Calculated properties

## PbHfS₃ in #62
GGA-PBE results
volume of the unit cell: 496.9 Å³
number of formula units Z: 4

## Hg₄ZnS₄Se in #160
GGA-PBEsol results
unit cell volume (hexagonal axes): 741.8 Å³
number of formula units Z: 3

## In₂GaAlO₆ in #8
MACE-MPA-0 (machine-learned potential) results
volume of the unit cell (20 atoms): 245.1 Å³
volume per atom: 12.26 Å³

## W₂I₃Cl₃ in #189
r2SCAN+U+rVV10 results
conventional cell volume (8 atoms): 282.1 Å³
volume per atom: 35.26 Å³

## KNaPbP₂ in #115
GGA-PBE results
volume of the unit cell (5 atoms): 164.6 Å³
volume per atom: 32.92 Å³

## YbAuSi in Imm2
r2SCAN+rVV10 results
volume of the unit cell (Z = 4): 230.6 Å³

## Ba3IrN3 in P63/m
r²SCAN results
unit-cell volume (Z = 2): 319.9 Å³

## Ba₃Pt₄Al₂ in #189
vdW-DF3-opt2 results
volume of the conventional unit cell (9 atoms): 234.1 Å³
volume per atom: 26.01 Å³

## Ba₂MgN₂ in #139
r²SCAN results
cell volume (Z = 2): 237.3 Å³

## cadmium telluride
PBEsol+D3(BJ) results
unit cell volume (8 atoms): 264.2 Å³

## aluminum monosulfide in #166
r2SCAN+rVV10 results
cell volume (hexagonal axes): 262.8 Å³
number of formula units Z: 6

## fluorite hafnium dihydride in #225
r²SCAN results
cell volume V: 103.3 Å³
number of atoms in the cell: 12
volume per atom: 8.607 Å³

## Ti2Ir2RhPt3 in Fmmm
r²SCAN results
volume of the unit cell: 465.1 Å³
number of formula units Z: 4

## Cs₂SnBi₂ in #72
HSE results
volume of the unit cell (20 atoms): 1014 Å³

## CaMg₃H₄N₄ in #3
TM results
unit cell volume (Z = 1): 123.8 Å³
volume per atom: 10.32 Å³

## C₈H₁₀N₂O₇S in #2
r2SCAN+rVV10 results
volume of the conventional unit cell (56 atoms): 536.5 Å³

## SrPtH₄ in #71
r2SCAN+D3(BJ) results
conventional cell volume (Z = 2): 144.2 Å³

## Li₂Ag₂TiSe₄ in #21
r2SCAN+rVV10 results
unit cell volume: 464.1 Å³
number of formula units Z: 2
volume per atom: 25.78 Å³

## AlIn₃N₄ in #221
rSCAN results
unit cell volume (8 atoms): 93.68 Å³

## Yb₂MnSe₄ in #227
r2SCAN+rVV10 results
unit cell volume: 1478 Å³
number of atoms in the cell: 56

## NaMnSe₂ in #119
r²SCAN results
unit-cell volume: 189.9 Å³
number of formula units Z: 2

## Ga₅N₄ in #6
r²SCAN results
conventional cell volume (Z = 2): 224.3 Å³

## Au₈In₂Al₃ in #65
r²SCAN results
volume of the conventional unit cell (Z = 2): 504.1 Å³

## SrPbTi₂O₆ in #123
GGA-PBE results
conventional cell volume: 123.4 Å³
number of formula units Z: 1
volume per atom: 12.34 Å³

## YCoAl₂ in #63
MS-PBEl results
volume of the conventional unit cell (16 atoms): 284.1 Å³
volume per atom: 17.76 Å³

## Ca₆Zn₅Sn in #71
PET-MAD-S 1.6 (machine-learned potential) results
cell volume: 603.2 Å³
number of formula units Z: 2

## K₈Sr₈PbSn₇HCl₃₈F in #1
r2SCAN+rVV10 results
unit cell volume (64 atoms): 1681 Å³

## Ta3Ru4Cu in Pmmm
r²SCAN results
volume of the conventional unit cell: 120.1 Å³
number of formula units Z: 1

## TiPdCuIn in #216
r²SCAN results
volume of the unit cell (Z = 4): 251.2 Å³
volume per atom: 15.70 Å³

## tetragonal thallium indium diselenide in #140
HSE results
volume of the conventional unit cell (Z = 4): 465.8 Å³

## Sc₂Co₃In in #194
r²SCAN results
remark: doubtful
cell volume: 191.3 Å³
number of formula units Z: 2

## Cu₂BiSbS₂Cl₄ in #38
HSE06+D3 results
unit cell volume (20 atoms): 436.2 Å³